Simulation summary

Crystal & Space group & System & Method & ΔE_sub [eV] \\
\hline
HfTiInAl & P4mm & Zr substituting for Hf, 1 in 8 & PET-OMat-S (machine-learned potential) & -0.24 \\
Mg4ZrNb3N8 & R-3m & W substituting for Nb, 1 in 6 & MACE-MPA-0 (machine-learned potential) & 1.68 \\